First-principles data

Calculations on Lu3(SeO3)4F (#173) with r2SCAN shifted to the HSE06 gap yield a n_o(589 nm) of 1.83 and an index of refraction along c at a wavelength of 589 nm of 1.86.
Calculations on Mn2(CO3)3 (#1) with r2SCAN+U shifted to the HSE06 gap yield a refractive index at 589 nm at 61° to the c axis of 1.78, a n (λ = 589 nm, E at 22° to b) of 1.97 and a refractive index at 589 nm at 37° to the c axis of 2.20.
With r2SCAN shifted to the HSE06 gap, we obtain for Ba2ZnO3 (#15) a refractive index n along [100] at λ = 589 nm of 1.96, an index of refraction along c at a wavelength of 589 nm of 1.99 and an index of refraction for b-polarized light (589 nm) of 2.01.
With r2SCAN+rVV10 shifted to the HSE06 gap, we obtain for NaHg2TcO4 (#119) a n_o(589 nm) of 2.25 and an index of refraction along c at a wavelength of 589 nm of 2.33.
With r2SCAN+rVV10 shifted to the HSE06 gap, we obtain for C15H20O4S (#2) a principal refractive index at 589 nm (18° from a) of 1.59, a n (λ = 589 nm, E at 51° to b) of 1.73 and a refractive index at 589 nm at 36° to the c axis of 1.76.
With r2SCAN shifted to the HSE06 gap, we obtain for LaAuOS (#67) a refractive index n along [100] at λ = 589 nm of 3.16, an index of refraction for b-polarized light (589 nm) of 2.97 and an index of refraction along c at a wavelength of 589 nm of 2.79.
With r2SCAN+rVV10 shifted to the HSE06 gap, we obtain for GeP2Se6 (#146) a n_o(589 nm) of 3.35 and an index of refraction along c at a wavelength of 589 nm of 3.06.
Calculations on CsKTiSe3 (#12) with r2SCAN+rVV10 shifted to the HSE06 gap yield an index of refraction for b-polarized light (589 nm) of 2.28, a principal refractive index at 589 nm (3° from a) of 2.40 and an index of refraction at 589 nm almost perpendicular to the ab-plane of 2.52.